DFT results

tetragonal Sr2SnO4 (P42/ncm, No. 138)
functional: r2SCAN with spin–orbit coupling
valence spin splitting: 0.00 meV
valence spin splitting coefficient α: 0.00 eV Å
conduction spin splitting: 0.00 meV
conduction spin splitting coefficient α: 0.00 eV Å

rhombohedral K3(B12H12)Cl (R-3m, No. 166)
functional: r2SCAN with spin–orbit coupling
valence spin splitting: 0.00 meV
valence spin splitting coefficient α: 0.00 eV Å
conduction spin splitting: 0.00 meV
conduction spin splitting coefficient α: 0.00 eV Å

orthorhombic SiO2 (P212121, No. 19)
functional: r2SCAN with spin–orbit coupling
valence spin splitting: 0.00 meV
conduction spin splitting: 0.00 meV

cubic Na6ZnF8 (Fm-3m, No. 225)
functional: r2SCAN with spin–orbit coupling
valence spin splitting: 0.00 meV
valence spin splitting coefficient α: 0.00 eV Å
conduction spin splitting: 0.00 meV
conduction spin splitting coefficient α: 0.00 eV Å

Ce2N2Se (P-3m1)
functional: r2SCAN with spin–orbit coupling
valence spin splitting: 0.00 meV
valence spin splitting coefficient α: 0.00 eV Å
conduction spin splitting: 0.00 meV
conduction spin splitting coefficient α: 0.00 eV Å

LaBiSe3 (P21/m)
functional: r2SCAN with spin–orbit coupling
valence spin splitting: 0.00 meV
valence spin splitting coefficient α: 0.00 eV Å
conduction spin splitting: 0.00 meV
conduction spin splitting coefficient α: 0.00 eV Å

rhombohedral InAlO3 (R-3, No. 148)
functional: r2SCAN with spin–orbit coupling
valence spin splitting: 0.00 meV
valence spin splitting coefficient α: 0.00 eV Å
conduction spin splitting: 0.00 meV
conduction spin splitting coefficient α: 0.00 eV Å

RbLi2NbS4 (I-42m)
functional: r2SCAN with spin–orbit coupling
valence spin splitting: 12 meV
conduction spin splitting: 0.00 meV

rhombohedral Ba3Bi(BO3)3 (R-3, No. 148)
functional: r2SCAN with spin–orbit coupling
valence spin splitting: 0.00 meV
valence spin splitting coefficient α: 0.00 eV Å
conduction spin splitting: 0.00 meV
conduction spin splitting coefficient α: 0.00 eV Å

RbNa2AuO2 (Pnnm)
functional: r2SCAN with spin–orbit coupling
valence spin splitting: 0.00 meV
valence spin splitting coefficient α: 0.00 eV Å
conduction spin splitting: 0.00 meV
conduction spin splitting coefficient α: 0.00 eV Å

triclinic C12H11Cl2HgNOS (P-1, No. 2)
functional: r2SCAN with spin–orbit coupling
valence spin splitting: 0.00 meV
valence spin splitting coefficient α: 0.00 eV Å
conduction spin splitting: 0.00 meV
conduction spin splitting coefficient α: 0.00 eV Å

rhombohedral Cs3PbIn3Br8 (R-3m, No. 166)
functional: r2SCAN with spin–orbit coupling
valence spin splitting: 0.00 meV
valence spin splitting coefficient α: 0.00 eV Å
conduction spin splitting: 0.00 meV
conduction spin splitting coefficient α: 0.00 eV Å

tetragonal Cs2HgAlBr5 (I4mm, No. 107)
functional: r2SCAN with spin–orbit coupling
valence spin splitting: 67 meV
conduction spin splitting: 140 meV
conduction spin splitting coefficient α: 0.69 eV Å

trigonal Tl2PdF6 (P-3m1, No. 164)
functional: r2SCAN with spin–orbit coupling
valence spin splitting: 0.00 meV
valence spin splitting coefficient α: 0.00 eV Å
conduction spin splitting: 0.00 meV
conduction spin splitting coefficient α: 0.00 eV Å

rhombohedral Tl2AgIn3F12 (R-3m, No. 166)
functional: r2SCAN with spin–orbit coupling
valence spin splitting: 0.00 meV
valence spin splitting coefficient α: 0.00 eV Å
conduction spin splitting: 0.00 meV
conduction spin splitting coefficient α: 0.00 eV Å

demicheleite-(Br) (BiSBr)
functional: r2SCAN with spin–orbit coupling
valence spin splitting: 0.00 meV
valence spin splitting coefficient α: 0.00 eV Å
conduction spin splitting: 0.00 meV
conduction spin splitting coefficient α: 0.00 eV Å

triclinic C30H24O4P2 (P-1, No. 2)
functional: r2SCAN with spin–orbit coupling
valence spin splitting: 0.00 meV
valence spin splitting coefficient α: 0.00 eV Å
conduction spin splitting: 0.00 meV
conduction spin splitting coefficient α: 0.00 eV Å

triclinic C14H13NO2 (P-1, No. 2)
functional: r2SCAN with spin–orbit coupling
valence spin splitting: 0.00 meV
valence spin splitting coefficient α: 0.00 eV Å
conduction spin splitting: 0.00 meV
conduction spin splitting coefficient α: 0.00 eV Å

monoclinic HgCdGe2O6 (C2/c, No. 15)
functional: r2SCAN with spin–orbit coupling
valence spin splitting: 0.00 meV
valence spin splitting coefficient α: 0.00 eV Å
conduction spin splitting: 0.00 meV
conduction spin splitting coefficient α: 0.00 eV Å

orthorhombic RbTiF5 (Imma, No. 74)
functional: r2SCAN with spin–orbit coupling
valence spin splitting: 0.00 meV
valence spin splitting coefficient α: 0.00 eV Å
conduction spin splitting: 0.00 meV
conduction spin splitting coefficient α: 0.00 eV Å

triclinic C9H6N6 (P-1, No. 2)
functional: r2SCAN with spin–orbit coupling
valence spin splitting: 0.00 meV
valence spin splitting coefficient α: 0.00 eV Å
conduction spin splitting: 0.00 meV
conduction spin splitting coefficient α: 0.00 eV Å

triclinic C8H9Cl2NO4 (P-1, No. 2)
functional: r2SCAN with spin–orbit coupling
valence spin splitting: 0.00 meV
valence spin splitting coefficient α: 0.00 eV Å
conduction spin splitting: 0.00 meV
conduction spin splitting coefficient α: 0.00 eV Å

SrTi(AsO4)2 (P-3)
functional: r2SCAN with spin–orbit coupling
valence spin splitting: 0.00 meV
valence spin splitting coefficient α: 0.00 eV Å
conduction spin splitting: 0.00 meV
conduction spin splitting coefficient α: 0.00 eV Å

KNa2TlCl4 (P2/m)
functional: r2SCAN with spin–orbit coupling
valence spin splitting: 0.00 meV
valence spin splitting coefficient α: 0.00 eV Å
conduction spin splitting: 0.00 meV
conduction spin splitting coefficient α: 0.00 eV Å

rhombohedral LiBi(BO3)2 (R-3, No. 148)
functional: r2SCAN with spin–orbit coupling
valence spin splitting: 0.00 meV
valence spin splitting coefficient α: 0.00 eV Å
conduction spin splitting: 0.00 meV
conduction spin splitting coefficient α: 0.00 eV Å

orthorhombic Pb2O(CO3) (P212121, No. 19)
functional: r2SCAN with spin–orbit coupling
valence spin splitting: 0.00 meV
conduction spin splitting: 120 meV
conduction spin splitting coefficient α: 1.0 eV Å

cubic Hg3S2F2 (I213, No. 199)
functional: r2SCAN with spin–orbit coupling
valence spin splitting: 59 meV
conduction spin splitting: 0.00 meV

monoclinic CsGa(SeO4)2 (C2/m, No. 12)
functional: r2SCAN with spin–orbit coupling
valence spin splitting: 0.00 meV
valence spin splitting coefficient α: 0.00 eV Å
conduction spin splitting: 0.00 meV
conduction spin splitting coefficient α: 0.00 eV Å

Ba2B2O5 (Immm)
functional: r2SCAN with spin–orbit coupling
valence spin splitting: 0.00 meV
valence spin splitting coefficient α: 0.00 eV Å
conduction spin splitting: 0.00 meV
conduction spin splitting coefficient α: 0.00 eV Å

Hg3S2I2 (Imma)
functional: r2SCAN with spin–orbit coupling
valence spin splitting: 0.00 meV
valence spin splitting coefficient α: 0.00 eV Å
conduction spin splitting: 0.00 meV
conduction spin splitting coefficient α: 0.00 eV Å

rhombohedral CsZn2(BO3)Cl2 (R32, No. 155)
functional: r2SCAN with spin–orbit coupling
valence spin splitting: 0.00 meV
conduction spin splitting: 0.00 meV

tetragonal Rb5Te3 (I4/m, No. 87)
functional: r2SCAN with spin–orbit coupling
valence spin splitting: 0.00 meV
valence spin splitting coefficient α: 0.00 eV Å
conduction spin splitting: 0.00 meV
conduction spin splitting coefficient α: 0.00 eV Å